Computed values

formula & space group & method & result \\
\hline
BGaMn & Pmmn, No. 59 & r2SCAN & cell volume V 419.0 Å³; number of atoms in the cell 36 \\
N$_2$NbTi & P$\bar{6}$m2, No. 187 & MS2 & cell volume V (Z = 1) 41.01 Å³; volume per atom 10.25 Å³ \\
CdHg$_2$S$_3$SeZn & Pm, No. 6 & r2SCAN & conventional cell volume 199.1 Å³; number of formula units Z 1 \\
YScSe2 & Cm & r2SCAN & volume of the unit cell (Z = 2) 178.3 Å³ \\
BeAu2F4 & I-42m & r2SCAN & unit cell volume (14 atoms) 201.6 Å³ \\
PuRu$_2$ & P6$_3$/mmc, No. 194 & PBEsol & cell volume 200.6 Å³; number of formula units Z 4 \\
Nb$_4$SSb$_4$Se$_3$Si$_8$Zr$_4$ & P4mm, No. 99 & r2SCAN & unit cell volume 439.0 Å³; number of formula units Z 1 \\
HgSe$_2$Zn & P3m1, No. 156 & LDA & unit cell volume 496.4 Å³; number of formula units Z 5 \\
As2O3 & Pna21 & r2SCAN & conventional cell volume (20 atoms) 338.4 Å³ \\
CaGa$_2$Y & Amm2, No. 38 & r2SCAN & conventional cell volume 199.0 Å³; number of formula units Z 2 \\
CdHgSe$_2$ & R3m, No. 160 & LDA & unit cell volume (hexagonal axes) 330.2 Å³; number of formula units Z 3 \\
La2CoCrO6 & R-3 & PBEsol & conventional cell volume (hexagonal axes, Z = 3) 332.2 Å³; volume per atom 11.07 Å³ \\
Co$_3$Mn$_2$Sc & R$\bar{3}$m, No. 166 & r2SCAN & volume of the unit cell (hexagonal axes) 250.7 Å³; number of formula units Z 3 \\
Au$_2$Sc & I4/mmm, No. 139 & PBE & unit cell volume (Z = 2) 112.3 Å³ \\
Cd$_4$KSb$_3$ & R$\bar{3}$m, No. 166 & r2SCAN+rVV10 & volume of the unit cell (hexagonal axes, Z = 3) 730.6 Å³ \\
CrZn$_{11}$Zr & C2/m, No. 12 & r2SCAN & conventional cell volume 385.1 Å³; number of formula units Z 2 \\
HfNbTa & I4mm, No. 107 & HSE06 & volume of the unit cell (6 atoms) 117.8 Å³ \\
CoGeTeO6 & Cm & r2SCAN+U & volume of the unit cell 1502 Å³; number of atoms in the cell 144 \\
Ga$_3$N$_2$P & P3m1, No. 156 & r2SCAN & unit cell volume 169.0 Å³; number of formula units Z 2; volume per atom 14.08 Å³ \\
GeO$_4$Si & Cmmm, No. 65 & r2SCAN & volume of the conventional unit cell 102.6 Å³; number of atoms in the cell 12 \\
BiMg$_2$O$_6$Sb & R$\bar{3}$, No. 148 & r2SCAN & cell volume (hexagonal axes) 377.8 Å³; number of formula units Z 3 \\
H$_7$LaMgNi$_4$ & F$\bar{4}$3m, No. 216 & r2SCAN & volume of the unit cell (Z = 4) 454.0 Å³ \\
Hf$_3$N$_8$Si$_3$ & R3, No. 146 & PET-OMat-S (machine-learned potential) & unit cell volume (hexagonal axes) 497.4 Å³; number of formula units Z 3 \\
As$_3$Ga$_7$N$_2$P$_2$ & R3m, No. 160 & PET-MAD-S 1.6 (machine-learned potential) & unit-cell volume (hexagonal axes, Z = 3) 782.9 Å³; volume per atom 18.64 Å³ \\
GaBNAs & Pmc21 & r2SCAN & unit cell volume 101.6 Å³; number of atoms in the cell 8; volume per atom 12.70 Å³ \\
CuNi$_2$Ti & Pmmn, No. 59 & r2SCAN & cell volume (Z = 2) 94.40 Å³; volume per atom 11.80 Å³ \\
AlAuS$_3$ & Cc, No. 9 & PET-MAD-S 1.6 (machine-learned potential) & unit cell volume (Z = 4) 409.1 Å³; volume per atom 20.45 Å³ \\
AgCs$_2$S$_4$V & Fddd, No. 70 & LAK & volume of the conventional unit cell (Z = 8) 2069 Å³ \\
CuSc₂La & P4mm & r2SCAN & unit cell volume (Z = 1) 97.40 Å³ \\
CdMg$_3$S$_3$Se & Pmm2, No. 25 & SevenNet-l3i5+D3(BJ) (machine-learned potential) & cell volume V 190.7 Å³; number of formula units Z 1; volume per atom 23.83 Å³ \\
AlCuGa & F$\bar{4}$3m, No. 216 & r2SCAN & unit-cell volume 186.7 Å³; number of formula units Z 4 \\
Rh$_3$Ta & P6$_3$/mmc, No. 194 & PBEsol & conventional cell volume 113.8 Å³; number of formula units Z 2 \\